Computed values

Formula & Space group & Method & Calculated band-gap energy [eV] \\
\hline
BaVSe3 & Cmc21 & r²SCAN+rVV10 & 0.0 \\